[HSE06 hybrid DFT] 2H-MoS2, interstitial Zn atom (Zn(i)) (remark: further charges may be stable): E(2+/+) - E_VBM = 0.61 eV, E_CBM - E(2+/+) = 0.85 eV, E(+/0) - E_VBM = 0.94 eV, E_CBM - E(+/0) = 0.52 eV
[HSE06 hybrid DFT] Ga1 N1, B–C defect pair (B(Ga)–C(Ga)): E(2+/+) - E_VBM = 0.59 eV, E_CBM - E(2+/+) = 2.61 eV
[HSE06 hybrid DFT] GaAl4P5 (space group Imm2), Al vacancy, site 4d at 0 0.4 0 (remark: further charges may be stable): E(3+/+) - E_VBM = 0.81 eV, E_CBM - E(3+/+) = 1.46 eV
[r2SCAN meta-GGA] ZrSiO4 (space group I41/amd), P on Si's site (remark: some electrons of P_Si(-3) may be the host's own): E(−/3−) - E_VBM = 5.37 eV
[HSE06 hybrid DFT] cubic Al1 Ga3 N4 (space group P-43m), N interstitial (N(i)): E(2+/+) - E_VBM = 0.40 eV, E_CBM - E(2+/+) = 3.23 eV, E(+/0) - E_VBM = 2.32 eV, E_CBM - E(+/0) = 1.31 eV, E(0/−) - E_VBM = 2.68 eV, E_CBM - E(0/−) = 0.95 eV
[r2SCAN with HSE06 band edges] orthorhombic Al2 S4 Sr1 (space group Fddd), missing Al atom (v(Al)), 32h position, fractional coordinates 0.08, 0.3, 0.25 (remark: further charges may be stable): E(2−/3−) - E_VBM = 2.97 eV, E_CBM - E(2−/3−) = 1.85 eV
[DD-RSH-CAM] monoclinic Al3 Ga1 N4 (space group Cm), missing N atom (v(N)), Wyckoff position 2a (0.44, 0, 0.76): E(0/−) - E_VBM = 4.86 eV, E_CBM - E(0/−) = 0.79 eV, E(−/2−) - E_VBM = 5.65 eV, E_CBM - E(−/2−) = 0.00 eV
[r2SCAN with HSE06 band edges] orthorhombic O3 Sn1 Sr1 (space group Imma), Sm on the Sr site (Sm(Sr)) (remark: further charges may be stable; The perfect crystal gains by a distortion that a defect or a carrier set off in another calculation, so it is probably unstable at 0 K, and these numbers are for the undistorted form; 4f levels left out): E(+/0) - E_VBM = 3.45 eV, E_CBM - E(+/0) = 0.02 eV
[HSE06 hybrid DFT] Al2MoO6 (space group P42/mnm), Nb on Mo's site (remark: further charges may be stable): E(0/−) - E_VBM = 0.30 eV, E_CBM - E(0/−) = 1.90 eV
[HSE06 hybrid DFT] monoclinic Ca3 Ge2 P4 (space group P21/c), O on the P site (O(P)), Wyck. 4e, frac. coords [0.0, 0.56, 0.75]: E(+/−) - E_VBM = 0.91 eV, E_CBM - E(+/−) = 0.47 eV
[HSE06 hybrid DFT] kesterite Cu₂BeSnSe₄, Er atom occupying a Cu lattice site, site 2a: 0 0 0 (remark: further charges may be stable; 4f levels left out): E(2+/0) - E_VBM = 0.83 eV, E_CBM - E(2+/0) = 0.37 eV
[HSE06 hybrid DFT] defect chalcopyrite HgAl2Se4, Se on the Al site (Se(Al)), at (0, 0, 0.5) on the 2b Wyckoff position: E(+/0) - E_VBM = 1.22 eV, E_CBM - E(+/0) = 1.19 eV, E(0/−) - E_VBM = 1.56 eV, E_CBM - E(0/−) = 0.85 eV
[HSE06 hybrid DFT] trigonal Mg1 N2 Zn2 (space group P-3m1), Li on the Zn site (Li(Zn)): E(0/−) - E_VBM = 0.01 eV, E_CBM - E(0/−) = 1.44 eV
[r2SCAN+rVV10 with HSE06 band edges] hexagonal Mo3 Se8 W1 (space group P-6m2), missing Se atom (v(Se)), Wyckoff site 2h, x = 1/3, y = 2/3, z = 0.44 (remark: further charges may be stable): E(0/−) - E_VBM = 0.89 eV, E_CBM - E(0/−) = 0.49 eV
[HSE06 hybrid DFT] monoclinic O9 V2 Zn4 (space group P21), Mo on the vanadium site (Mo(V)), Wyckoff position 2a (0.04, 0.7, 0.56) (remark: further charges may be stable): E(+/0) - E_VBM = 3.29 eV, E_CBM - E(+/0) = 0.71 eV
[DD-RSH-CAM] tetragonal Ga2 S4 Te1 (space group I4/m), Br on the S site (Br(S)): E(+/−) - E_VBM = 1.70 eV, E_CBM - E(+/−) = 1.08 eV
[HSE06 hybrid DFT] triclinic Hf3 O8 Zr1 (space group P1), missing Hf atom (v(Hf)), Wyckoff position 1a (0, 0.5, 0.44): E(2−/4−) - E_VBM = 1.89 eV, E_CBM - E(2−/4−) = 3.89 eV
[DD-RSH-CAM] Cd2OSe (space group I-42d), Se vacancy (remark: further charges may be stable): E(2+/+) - E_VBM = 1.10 eV, E_CBM - E(2+/+) = 0.03 eV, E(+/0) - E_VBM = 1.14 eV, E_CBM - E(+/0) = 0.00 eV
[HSE06 hybrid DFT] palladium(II) selenide (space group #135), holmium-on-palladium substitution, Wyckoff site 8g, x = 0.11, y = 0.61, z = 0.25 (remark: further charges may be stable; 4f levels left out): E(+/0) - E_VBM = 0.91 eV, E_CBM - E(+/0) = 0.01 eV
[DD-RSH-CAM] post-titanite CaGe2O5, Li on the Ca site (Li(Ca)) (remark: further charges may be stable): E(0/−) - E_VBM = 2.46 eV, E_CBM - E(0/−) = 3.97 eV
[DD-RSH-CAM] pyrite-type SnO2 (space group Pa-3), C on O's site (remark: further charges may be stable): E(+/0) - E_VBM = 3.42 eV, E_CBM - E(+/0) = 0.00 eV
[r2SCAN with HSE06 band edges] chalcopyrite BeSiN2, Li on the Be site (Li(Be)) (remark: further charges may be stable): E(0/−) - E_VBM = 1.35 eV, E_CBM - E(0/−) = 3.52 eV
[r2SCAN+rVV10 with HSE06 band edges] monoclinic Mg1 Te3 Zn2 (space group Cc), Al on the Mg site (Al(Mg)): E(+/−) - E_VBM = 2.34 eV, E_CBM - E(+/−) = 0.24 eV
[r2SCAN with HSE06 band edges] Sr2AlNbO6 (space group Fm-3m), N on O's site: E(+/0) - E_VBM = 1.30 eV, E_CBM - E(+/0) = 3.22 eV, E(0/−) - E_VBM = 1.59 eV, E_CBM - E(0/−) = 2.93 eV
[r2SCAN with HSE06 band edges] tetragonal YPO4, F on the O site (F(O)): E(+/−) - E_VBM = 4.74 eV, E_CBM - E(+/−) = 3.08 eV
[r2SCAN with HSE06 band edges] monoclinic Ca1 Mo1 O6 Sr2 (space group P21/c), missing Mo atom (v(Mo)): E(4+/3+) - E_VBM = 0.56 eV, E_CBM - E(4+/3+) = 3.22 eV, E(3+/2+) - E_VBM = 1.27 eV, E_CBM - E(3+/2+) = 2.51 eV, E(2+/0) - E_VBM = 2.03 eV, E_CBM - E(2+/0) = 1.75 eV
[r2SCAN with HSE06 band edges] beta-ZnP2 (space group P21/c), Ge on the P site (Ge(P)), Wyck. 4e, frac. coords [0.08, 0.74, 0.89] (remark: further charges may be stable): E(0/−) - E_VBM = 0.97 eV, E_CBM - E(0/−) = 0.47 eV
[r2SCAN with HSE06 band edges] monoclinic RbTaO3 (space group C2/m), V on Ta's site, site 4i at 0.26 0 0.7 (remark: further charges may be stable): E(3+/+) - E_VBM = 0.91 eV, E_CBM - E(3+/+) = 4.22 eV, E(+/0) - E_VBM = 1.01 eV, E_CBM - E(+/0) = 4.12 eV, E(0/−) - E_VBM = 3.10 eV, E_CBM - E(0/−) = 2.03 eV
[r2SCAN with HSE06 band edges] half-Heusler HfCoSb (space group F-43m), missing Sb atom (v(Sb)): E(+/0) - E_VBM = 0.72 eV, E_CBM - E(+/0) = 0.76 eV, E(0/−) - E_VBM = 0.81 eV, E_CBM - E(0/−) = 0.67 eV, E(−/2−) - E_VBM = 0.97 eV, E_CBM - E(−/2−) = 0.51 eV
[r2SCAN with HSE06 band edges] tetragonal Be1 S4 Zn3 (space group I-42m), N on the S site (N(S)) (remark: further charges may be stable): E(+/−) - E_VBM = 0.51 eV, E_CBM - E(+/−) = 3.49 eV
[HSE06 hybrid DFT] beta-SnSe, As on the Se site (As(Se)) (remark: By its imaginary polar vibration the perfect crystal would distort at 0 K, and these numbers are for the undistorted form): E(0/−) - E_VBM = 0.00 eV, E_CBM - E(0/−) = 0.48 eV
[r2SCAN+rVV10 with HSE06 band edges] monoclinic Cu2 Hg1 Se2 Sn1 Te2 (space group C2), missing Hg atom (v(Hg)): E(0/−) - E_VBM = 0.04 eV, E_CBM - E(0/−) = 0.33 eV, E(−/2−) - E_VBM = 0.17 eV, E_CBM - E(−/2−) = 0.20 eV